Computed values

| Formula | Space group | System | Method | Remark | Result |
|---|---|---|---|---|---|
| Mg3Ta2O8 | C2/c | - | DFT-r2SCAN | - | hull distance 57 meV atom⁻¹; cohesive energy (E_coh) 6.42 eV atom⁻¹; volumetric mass density 5.84 g/cc; heat of formation with spin-orbit effects included -3.049 eV atom⁻¹ |
| BaBi2 | P2_1/m | (10-2) facet, top layer Bi, then BaBi | r2SCAN+rVV10 | - | surface energy σ 0.47 J m-2 |
| LiLaBi2 | P4/nmm | - | r2SCANh | - | ΔHf -0.95 eV atom⁻¹ |
| Cu5Zn6V6O26 | P-1 | - | r2SCAN+U | the magnetic order is undecided | highest magnetic moment on any atom 0.70 μB; magnetization 0.02 T; energy by which FM order is favored over the best competing order -2 meV per magnetic atom |
| LaI4 | P-1 | - | r2SCAN+rVV10 | - | average Bader charge of La 1.86 e; average Bader charge of I -0.46 e |
| CrTiF6 | C2/m | - | r2SCAN+U | - | ΔHf -3.36 eV atom⁻¹ |
| RuIr2Ga3 | Cmmm | - | DFT-r2SCAN | metallic, and in good metals electrons carry most of the heat | ratio of bulk modulus to shear modulus 2.37; longitudinal sound velocity vL 5.19 km/s; transverse sound velocity 2.70 km/s; average sound velocity 3.02 km/s; Debye temperature θD 376 K; κ_min 1.0 W m-1 K-1 |
| Zr2Ir3In2 | R-3m | point defect Vac_In (q = 0) | DFT-r2SCAN | - | change in total supercell magnetisation on introducing a vacancy 0.00 μB |
| Nb2Ir2InSb | I-42d | (001) facet, top layer 2 Ir, then Nb2InSb | DFT-r2SCAN | - | work function Φ 4.34 eV |
| LiAc3V2O9 | C2 | - | r2SCAN+U | - | 6d orbital population per Ac atom (occupied states) 1.0; occupied Ac 6d band center relative to the valence band maximum -4.22 eV; 5f orbital population per Ac atom (occupied states) 0.4; occupied Ac 5f band center relative to the valence band maximum -3.67 eV; 3d orbital population per V atom (occupied states) 2.9; occupied V 3d band center relative to the valence band maximum -3.83 eV |
| La2NpPuN6 | P2_1/c | - | DFT-r2SCAN | - | valence-band separation Ev1 − Ev2 within the VBM spin channel 0.00 eV |
| δ-NiIn | Pm-3m | (100) surface, ending in half a plane of In over Ni | DFT-r2SCAN | - | average surface stress (fxx + fyy)/2 (positive in tension) 1.9 N/m |
| Gd4Al4O11 | P1 | 155Gd Mössbauer resonance | DFT-r2SCAN | - | ⟨δ⟩ relative to the SmPd3 source 0.58 mm/s |
| LiAuSe | Cmcm | - | DFT (LDA) | doubtful: it relaxed to a cell whose proportions differ from the given one's by over 8% | volume per atom 23.2 A^3/atom |
| Zr4CN3 | R-3m | - | DFT-r2SCAN | - | logarithmic average phonon frequency ω_log in r2SCAN 31.6 meV; r2SCAN London penetration depth λL in the clean limit 37 nm; ξ0 (clean limit, r2SCAN) 92 nm; relative width of the superconducting gap distribution on the Fermi surface (r2SCAN functional) 50 %; r2SCAN-calculated λ × mean-squared phonon energy 1116 meV² |
| AgMnTiS4 | Imma | point defect Mn_i (q = 0), cell size N_atoms = 28 | DFT-r2SCAN | - | average DOS within approximately ±0.4 eV of the Fermi level 0.340 states/eV per atom; degree of spin polarisation around EF -10.31 %; total spin moment per cell 4.852 μB; maximum atom-resolved spin moment 4.104 μB |